MoPt₂Se₆ (space group No. 12) by r2SCAN+rVV10 -> heat of formation -0.40 eV atom⁻¹
K₂SrV₄O₁₂ (space group No. 125) by r2SCAN -> heat of formation -2.69 eV atom⁻¹
LiRu₂B₂ (space group No. 127) by r2SCAN -> heat of formation -0.36 eV atom⁻¹
Li2CaYF8 (space group I-4) by r2SCAN -> heat of formation -3.54 eV atom⁻¹
ordered Cu₂HgSi₀.₅Ge₀.₅S₄ (space group No. 6) by BEEF-vdW (remark: doubtful: it includes the strain energy of another functional's geometry) -> heat of formation -0.35 eV atom⁻¹
Pb₀.₂₅₇Ca₀.₇₄₃Te (space group No. 225), random alloy by r2SCAN+rVV10 -> heat of formation -1.54 eV atom⁻¹
Na₃GdI₂Br₄ (space group No. 5) by r2SCAN+rVV10 -> heat of formation -1.78 eV atom⁻¹
YPt₂In (space group No. 194) by r2SCAN -> heat of formation -1.07 eV atom⁻¹
RhPSe (space group No. 29) by r2SCAN -> heat of formation -0.76 eV atom⁻¹
Ca₂MgSbBi (space group No. 36) by PET-OMat-S+D3(BJ) (machine-learned potential) -> heat of formation -0.82 eV atom⁻¹
La2Pd4Cu3 (space group Cmce) by r2SCAN -> heat of formation -0.54 eV atom⁻¹
HfNi5 (space group Cmmm) by vdW-DF-cx (remark: doubtful: it includes the strain energy of another functional's geometry) -> heat of formation -0.33 eV atom⁻¹
YSeCl (space group No. 59) by PET-OMat-S+D3(BJ) (machine-learned potential) -> heat of formation -2.22 eV atom⁻¹
ordered Ba₁.₅Sr₀.₅GeO₄ (space group No. 38) by LAK (remark: doubtful: it includes the strain energy of another functional's geometry) -> heat of formation -2.60 eV atom⁻¹
Sr4Bi2Se (space group I4/mmm) by TM (remark: doubtful: it includes the strain energy of another functional's geometry) -> heat of formation -1.12 eV atom⁻¹
LaSb₃Te₆ (space group No. 160) by optB86b-vdW -> heat of formation -0.44 eV atom⁻¹
Sc4HfCo5 (space group P4/mmm) by r2SCAN -> heat of formation -0.33 eV atom⁻¹
BaCu (space group No. 194) by optB88-vdW -> heat of formation -0.10 eV atom⁻¹
RbKLaYO₄ (space group No. 10) by PBEsol -> heat of formation -2.76 eV atom⁻¹
TaMnSb (space group P4/nmm) by r2SCAN -> heat of formation -0.16 eV atom⁻¹
Ag₂ZrF₆ (space group No. 136) by r2SCAN -> heat of formation -2.74 eV atom⁻¹
Ba3SrLa4N4Se4 (space group P1) by SOGGA (remark: doubtful: it includes the strain energy of another functional's geometry) -> heat of formation -1.55 eV atom⁻¹
TiNi₃Pt₄ (space group No. 139) by r2SCAN -> heat of formation -0.47 eV atom⁻¹
Hf₄TiW (space group No. 38) by WC (remark: doubtful: it includes the strain energy of another functional's geometry) -> heat of formation 0.10 eV atom⁻¹
Zr₂Ag (space group No. 63) by r2SCAN -> heat of formation -0.02 eV atom⁻¹
Nb₂PtNi (space group No. 139) by HSE06 -> heat of formation -0.43 eV atom⁻¹
Ca2RuGe2 (space group C2/m) by r2SCAN -> heat of formation -0.63 eV atom⁻¹
CaZn₁₅Be₁₆Te₃₂ (space group No. 119) by HSEsol -> heat of formation -0.53 eV atom⁻¹
Ca₂CuF₈ (space group No. 12) by PBEsol -> heat of formation -2.62 eV atom⁻¹
Ti4AgAl5 (space group P4/mmm) by r2SCAN+rVV10 -> heat of formation -0.38 eV atom⁻¹
NiAuCu₃In (space group No. 187) by r2SCAN -> heat of formation 0.03 eV atom⁻¹
ZrNiSi (space group No. 62) by PBEsol -> heat of formation -0.98 eV atom⁻¹